formula & space group & method & result \\
\hline
CsZn₂(BO₃)Cl₂ & R32 & DFT (r2SCAN) & main component Vzz of the EFG tensor at Cs -1.13 ×10²¹ V/m²; asymmetry parameter of the electric field gradient at Cs 0.00; magnitude of CQ(Cs) 0.094 MHz; highest nuclear quadrupole resonance frequency of cesium 0.020 MHz; main component Vzz of the EFG tensor at Zn 1.14 ×10²¹ V/m²; asymmetry parameter of the electric field gradient at Zn 0.00 \\
ScMgRh₂Ga₂ & P-3m1 & DFT (r2SCAN) & main component Vzz of the EFG tensor at Sc -0.55 ×10²¹ V/m²; asymmetry parameter of the electric field gradient at Sc 0.00; magnitude of CQ(Sc) 2.92 MHz; highest nuclear quadrupole resonance frequency of scandium 0.627 MHz; main component Vzz of the EFG tensor at Mg 1.36 ×10²¹ V/m²; asymmetry parameter of the electric field gradient at Mg 0.00 \\
SrMgGe & P4/nmm & DFT (r2SCAN) & main component Vzz of the EFG tensor at Sr 2.48 ×10²¹ V/m²; asymmetry parameter of the electric field gradient at Sr 0.00; magnitude of CQ(Sr) 18.3 MHz; highest nuclear quadrupole resonance frequency of strontium 3.04 MHz; main component Vzz of the EFG tensor at Mg -0.04 ×10²¹ V/m²; main component Vzz of the EFG tensor at Ge 3.58 ×10²¹ V/m² \\
Hg₂GeS & R3m & r2SCAN+rVV10 & main component Vzz of the EFG tensor at Ge -9.46 ×10²¹ V/m²; asymmetry parameter of the electric field gradient at Ge 0.00; magnitude of CQ(Ge) 44.8 MHz; highest nuclear quadrupole resonance frequency of germanium 7.47 MHz; main component Vzz of the EFG tensor at S -1.64 ×10²¹ V/m²; asymmetry parameter of the electric field gradient at S 0.01 \\
ScZr₄As₅ & Immm & DFT (r2SCAN) & main component Vzz of the EFG tensor at Sc -0.36 ×10²¹ V/m²; asymmetry parameter of the electric field gradient at Sc 0.93; magnitude of CQ(Sc) 1.91 MHz; highest nuclear quadrupole resonance frequency of scandium 0.370 MHz \\
Zr₄InSi & P4/mcc & DFT (r2SCAN) & main component Vzz of the EFG tensor at Zr 6.31 ×10²¹ V/m²; asymmetry parameter of the electric field gradient at Zr 0.32; magnitude of CQ(Zr) 26.8 MHz; highest nuclear quadrupole resonance frequency of zirconium 7.89 MHz; main component Vzz of the EFG tensor at In 8.12 ×10²¹ V/m²; asymmetry parameter of the electric field gradient at In 0.00 \\
NaAu(IO₃)₄ & P1 & DFT (r2SCAN) & main component Vzz of the EFG tensor at Na -0.81 ×10²¹ V/m²; asymmetry parameter of the electric field gradient at Na 0.66; magnitude of CQ(Na) 2.03 MHz; highest nuclear quadrupole resonance frequency of sodium 1.09 MHz \\
Fe₂Co₅AlB₂ & P4/mbm & DFT (r2SCAN) & main component Vzz of the EFG tensor at Fe 1.59 ×10²¹ V/m²; asymmetry parameter of the electric field gradient at Fe 0.05; main component Vzz of the EFG tensor at Al -0.19 ×10²¹ V/m²; asymmetry parameter of the electric field gradient at Al 0.00; magnitude of CQ(Al) 0.687 MHz; highest nuclear quadrupole resonance frequency of aluminum 0.206 MHz \\
CdTcCl₆ & P-31m & r2SCAN+rVV10 & main component Vzz of the EFG tensor at Cd -4.28 ×10²¹ V/m²; asymmetry parameter of the electric field gradient at Cd 0.01; main component Vzz of the EFG tensor at Tc 1.18 ×10²¹ V/m²; asymmetry parameter of the electric field gradient at Tc 0.03; magnitude of CQ(Tc) 3.70 MHz; highest nuclear quadrupole resonance frequency of technetium 0.616 MHz \\
TaMnZn & R-3m & DFT (r2SCAN) & main component Vzz of the EFG tensor at Mn -1.61 ×10²¹ V/m²; asymmetry parameter of the electric field gradient at Mn 0.24; magnitude of CQ(Mn) 12.8 MHz; highest nuclear quadrupole resonance frequency of manganese 3.80 MHz \\
IrCuGaAl & Cmme & DFT (r2SCAN) & main component Vzz of the EFG tensor at Cu 2.24 ×10²¹ V/m²; asymmetry parameter of the electric field gradient at Cu 0.96; magnitude of CQ(Cu) 11.9 MHz; highest nuclear quadrupole resonance frequency of copper 6.79 MHz; main component Vzz of the EFG tensor at Ga -7.55 ×10²¹ V/m²; asymmetry parameter of the electric field gradient at Ga 0.35 \\
K₂VF₅·H₂O & C2/c & r2SCAN+U & main component Vzz of the EFG tensor at K -1.20 ×10²¹ V/m²; asymmetry parameter of the electric field gradient at K 0.84; magnitude of CQ(K) 1.74 MHz; highest nuclear quadrupole resonance frequency of potassium 0.970 MHz; main component Vzz of the EFG tensor at V -9.16 ×10²¹ V/m²; asymmetry parameter of the electric field gradient at V 0.25 \\
TlLa(SO₃)₂ & C2/c & DFT (r2SCAN) & main component Vzz of the EFG tensor at Tl -5.11 ×10²¹ V/m²; asymmetry parameter of the electric field gradient at Tl 0.92; main component Vzz of the EFG tensor at La -4.76 ×10²¹ V/m²; asymmetry parameter of the electric field gradient at La 0.30; magnitude of CQ(La) 23.7 MHz; highest nuclear quadrupole resonance frequency of lanthanum 5.04 MHz \\
ScAuSi & Pnma & DFT (r2SCAN) & main component Vzz of the EFG tensor at Sc -1.07 ×10²¹ V/m²; asymmetry parameter of the electric field gradient at Sc 0.64; magnitude of CQ(Sc) 5.69 MHz; highest nuclear quadrupole resonance frequency of scandium 1.17 MHz; main component Vzz of the EFG tensor at Si 2.89 ×10²¹ V/m²; asymmetry parameter of the electric field gradient at Si 0.52 \\
Ba₂SrCaAg & P4/mmm & DFT (r2SCAN) & main component Vzz of the EFG tensor at Ba -6.36 ×10²¹ V/m²; asymmetry parameter of the electric field gradient at Ba 0.21; magnitude of CQ(Ba) 36.3 MHz; highest nuclear quadrupole resonance frequency of barium 18.3 MHz; main component Vzz of the EFG tensor at Sr -0.28 ×10²¹ V/m²; asymmetry parameter of the electric field gradient at Sr 0.00 \\
KSnSb & P6₃mc & r2SCAN+rVV10 & main component Vzz of the EFG tensor at K -0.64 ×10²¹ V/m²; asymmetry parameter of the electric field gradient at K 0.00; magnitude of CQ(K) 0.940 MHz; highest nuclear quadrupole resonance frequency of potassium 0.470 MHz; main component Vzz of the EFG tensor at Sn -13.8 ×10²¹ V/m²; asymmetry parameter of the electric field gradient at Sn 0.00 \\